First-principles data

AlNb3(AsO4)6 in R3
functional: r2SCAN
refractive indices for light polarised (across c): 1.849
refractive indices for light polarised (along c): 1.823

AsS5F in P1
functional: r2SCAN
refractive indices for light polarised (at θ = 5° from z and φ = −140° from x): 2.018
refractive indices for light polarised (at θ = 85° from z and φ = 59° from x): 2.352
refractive indices for light polarised (at θ = 88° from z and φ = −31° from x): 2.565

wurtzite MgTe
functional: r2SCAN and r2SCAN+rVV10
refractive indices for light polarised (across c): 2.219
refractive indices for light polarised (along c): 2.241